DFT results

Crystal & Space group & Functional & Result \\
\hline
AlCoNi$_2$C & P4/mmm, No. 123 & GGA-PBEsol & unit-cell volume 51.27 Å³; number of atoms in the cell 5 \\
TaMoN$_2$ & P$\bar{3}$m1, No. 164 & MACE-MPA-0 (machine-learned potential) & cell volume V 42.09 Å³; number of formula units Z 1 \\
CdInGaSe$_2$Te$_2$ & C2, No. 5 & r2SCAN+SOC & unit-cell volume (Z = 2) 440.8 Å³ \\
GeTeO$_4$ & Cmmm, No. 65 & GGA-PBE & cell volume (Z = 2) 146.4 Å³ \\